According to DFT-r2SCAN, rhombohedral ErNi3Al9 (R32) has a unit cell volume (hexagonal axes, Z = 6) of 1230 Å³ and a volume per atom of 15.77 Å³.
According to DFT-PBEsol, SrO4 (C2/c) has a unit cell volume of 242.7 Å³ and a number of formula units Z of 4.